DFT results

| Crystal | Space group | Theory | Result |
|---|---|---|---|
| Ti15ReSi16 | Cm | r2SCAN | conventional cell volume 934.4 Å³; number of atoms in the cell 64 |
| Co2Pd2Si | Cmmm | r2SCAN | conventional cell volume (10 atoms) 137.4 Å³; volume per atom 13.74 Å³ |